{"formula": "GaIn2B3Sb6", "sg": "P3m1", "xc": "DFT (r2SCAN)", "unit cell volume [Å³]": 299.7, "number of formula units Z": 1}
{"formula": "K3BAs2", "sg": "Immm, no. 71", "xc": "DFT (r2SCAN)", "unit cell volume (12 atoms) [Å³]": 382.0, "volume per atom [Å³]": 31.83}
{"formula": "Li2Cu3MnF8", "sg": "R-3m, no. 166", "xc": "PBE+U", "unit cell volume (hexagonal axes, 42 atoms) [Å³]": 517.4, "volume per atom [Å³]": 12.32}
{"formula": "hexagonal delafossite YCuO2", "xc": "r2SCAN+U+rVV10", "unit cell volume (8 atoms) [Å³]": 121.8}
{"formula": "Ti8Ir3B6", "sg": "Cmmm", "xc": "DFT (r2SCAN)", "unit cell volume [Å³]": 397.1, "number of formula units Z": 2}
{"formula": "NbFeCoSi", "sg": "F-43m", "xc": "DFT (PBEsol)", "unit cell volume (16 atoms) [Å³]": 195.5, "volume per atom [Å³]": 12.22}
{"formula": "Sr4In2N", "sg": "I41/amd", "xc": "r2SCAN+rVV10", "unit cell volume [Å³]": 828.2, "number of atoms in the cell": 28, "volume per atom [Å³]": 29.58}
{"formula": "Ca3RuO5", "sg": "Cc", "xc": "DFT (r2SCAN)", "unit cell volume (36 atoms) [Å³]": 474.1}
{"formula": "Ca2IrSn8", "sg": "P4/mmm, no. 123", "xc": "DFT (r2SCAN)", "unit cell volume (11 atoms) [Å³]": 277.0}
{"formula": "CaScPt", "sg": "P4/nmm, no. 129", "xc": "DFT (r2SCAN)", "unit cell volume [Å³]": 147.7, "number of atoms in the cell": 6}
{"formula": "strontium titanate", "sg": "R-3, no. 148", "xc": "PET-OMat-S (machine-learned potential)", "unit cell volume (hexagonal axes) [Å³]": 408.4, "number of atoms in the cell": 30, "volume per atom [Å³]": 13.61}
{"formula": "TiTe5", "sg": "Cmcm, no. 63", "xc": "r2SCAN+D3", "unit cell volume [Å³]": 763.2, "number of formula units Z": 4}
{"formula": "In2AlPAs2", "sg": "Imm2, no. 44", "xc": "DFT (PBEsol)", "unit cell volume [Å³]": 302.8, "number of atoms in the cell": 12, "volume per atom [Å³]": 25.23}
{"formula": "rhombohedral nickel selenide", "xc": "DFT (PBEsol)", "unit cell volume (hexagonal axes) [Å³]": 275.9, "number of atoms in the cell": 18}
{"formula": "monoclinic nitrogen dioxide", "xc": "HSE06+D3", "unit cell volume [Å³]": 158.9, "number of formula units Z": 4}
{"formula": "Pt2RhSb", "sg": "P4/mmm", "xc": "DFT (r2SCAN)", "unit cell volume [Å³]": 64.24, "number of formula units Z": 1}
{"formula": "ZnMnS2", "sg": "P3m1, no. 156", "xc": "DFT (r2SCAN)", "unit cell volume (4 atoms) [Å³]": 82.08}
{"formula": "NaLiSi2O5", "sg": "C2221, no. 20", "xc": "DFT (r2SCAN)", "unit cell volume (36 atoms) [Å³]": 426.6, "volume per atom [Å³]": 11.85}
{"formula": "C15 HfCo2", "sg": "Fd-3m, no. 227", "xc": "r2SCAN0", "unit cell volume (Z = 8) [Å³]": 363.6, "volume per atom [Å³]": 15.15}
{"formula": "Hf2TiCN2", "sg": "I4mm, no. 107", "xc": "DFT (PBEsol)", "unit cell volume [Å³]": 132.5, "number of atoms in the cell": 12}
{"formula": "Hf2PSe2", "sg": "R-3m, no. 166", "xc": "optB86b-vdW", "unit cell volume (hexagonal axes, Z = 3) [Å³]": 325.7, "volume per atom [Å³]": 21.71}
{"formula": "BaAgGa11", "sg": "C2/m", "xc": "DFT (r2SCAN)", "unit cell volume [Å³]": 516.1, "number of atoms in the cell": 26, "volume per atom [Å³]": 19.85}
{"formula": "LiAsF6", "sg": "R-3", "xc": "r2SCAN+rVV10", "unit cell volume (hexagonal axes, 24 atoms) [Å³]": 263.8}
{"formula": "Ti6O3Te4I2", "sg": "Immm, no. 71", "xc": "r2SCAN+D4", "unit cell volume (30 atoms) [Å³]": 696.9, "volume per atom [Å³]": 23.23}
{"formula": "PdCo3Si8", "sg": "Cmmm, no. 65", "xc": "DFT-LDA", "unit cell volume [Å³]": 309.6, "number of atoms in the cell": 24}
{"formula": "Ru3ZnSi2", "sg": "P-3m1, no. 164", "xc": "DFT (r2SCAN)", "unit cell volume [Å³]": 75.54, "number of formula units Z": 1}
{"formula": "TiW6", "sg": "Fmmm, no. 69", "xc": "DFT (PBEsol)", "unit cell volume [Å³]": 439.4, "number of formula units Z": 4, "volume per atom [Å³]": 15.69}
{"formula": "PdCuIn4", "sg": "I422, no. 97", "xc": "PET-OMat-S (machine-learned potential)", "unit cell volume [Å³]": 247.0, "number of formula units Z": 2}
{"formula": "Pd2SnRuTe6", "sg": "P2/m", "xc": "r2SCAN+rVV10", "unit cell volume (30 atoms) [Å³]": 738.0}
{"formula": "Cu2MnAl Heusler alloy", "sg": "Fm-3m", "xc": "optB86b-vdW", "unit cell volume [Å³]": 204.5, "number of formula units Z": 4}
{"formula": "CH3KN2O", "sg": "Pbca, no. 61", "xc": "r2SCAN+rVV10", "unit cell volume (Z = 8) [Å³]": 667.5}
{"formula": "Sc2H3P3O9", "sg": "P63/m", "xc": "DFT (PBE)", "unit cell volume [Å³]": 493.2, "number of atoms in the cell": 34}